{"compound": "chalcopyrite CuGaTe2", "space_group": "I-42d", "system": "+0.75% uniaxial strain along [001]", "method": "DFT-HSE06", "calculated band gap [eV]": 1.3, "experiment": "unstrained CuGaTe2 (chalcopyrite, I-42d): band gap = 1.23 eV"}
{"compound": "La2In3Bi3", "space_group": "Pmmm, #47", "method": "r²SCAN+rVV10", "magnetic moment [μB/atom]": 0.0}
{"compound": "33R-silicon carbide", "method": "DFT-PBEsol", "lowest optical phonon at the zone centre (negative if imaginary) [cm⁻¹]": 81.95, "mean electronic relative permittivity": 7.184, "long-wavelength refractive index (mean over directions)": 2.680, "birefringence (extraordinary less ordinary index)": 0.050, "experiment": "SiC (3C, F-43m): electronic permittivity = 6.52 (300 K); SiC (moissanite, P63mc): size of the birefringence = 0.043 (synthetic); SiC (α, 6H, P63mc): refractive index = 2.67"}
{"compound": "SrCr2C2", "space_group": "I4/mmm, #139", "system": "+1% (001) biaxial strain", "method": "DFT-PBEsol", "lowest optical phonon at the zone centre (negative if imaginary) [cm⁻¹]": 84.73}